Simulation summary

[HSE06 hybrid DFT] LaAg2ZnIn (Cmcm): mean atomic volume = 23.2 Å3/atom
[r2SCAN meta-GGA] 2H-copper gallium oxide (P63/mmc, No. 194): magnitude of e²qQ/h at the Ga site = 12.1 MHz, highest ν_NQR(Ga) = 6.05 MHz, oxygen electric field gradient (V_zz) = 2.01 ×10²¹ V/m², O quadrupolar asymmetry parameter η_Q = 0.00, magnitude of e²qQ/h at the O site = 1.24 MHz, highest ν_NQR(O) = 0.373 MHz
[r2SCAN+rVV10] CdBr2 (R-3m): 4d orbital population per Cd atom (occupied states) = 10, occupied Cd 4d band centre relative to the VBM = -6.94 eV, 4p orbital population per Br atom (occupied states) = 5.6, occupied Br 4p band centre relative to the VBM = -1.37 eV
[r2SCAN + spin-orbit coupling] strontium arsenide (Sr3As2) (Pnma, No. 62), electrons as charge carriers: Seebeck coefficient α for a doping density of 1e+18/cm³ at 900 K = -674 uV/K, Seebeck coefficient α for a doping density of 1e+19/cm³ at 900 K = -486 uV/K, Seebeck coefficient α for a doping density of 1e+20/cm³ at 900 K = -300 uV/K, Seebeck coefficient α for a doping density of 1e+21/cm³ at 900 K = -137 uV/K
[DFT (PBEsol)] FePTe (P21/c): enthalpy of formation = -0.48 eV atom⁻¹
[r2SCAN meta-GGA] RbScO2 (R-3m, No. 166), T = 600 K: lattice thermal conductivity κ_L in the a direction = 4.6 W/m-K, lattice thermal conductivity along the b axis = 4.6 W/m-K, LTC along the c-axis = 2.9 W/m-K
[r2SCAN+rVV10] RbNa2BS3 (Pmmn, No. 59): energy above hull (E_hull) = 12 meV atom⁻¹, cohesive energy (E_coh) = 3.81 eV atom⁻¹, crystallographic density D_x = 2.35 g cm⁻³
[r2SCAN meta-GGA] YAlTeO6 (P-31c, No. 163): rate of change of the band gap with pressure = 42.0 meV/GPa, computed derivative of the band gap with respect to ln V = -6.80 eV, computed slope of the minimum direct gap vs. ln(V/V_0) = -7.18 eV, hydrostatic bulk modulus = 162 GPa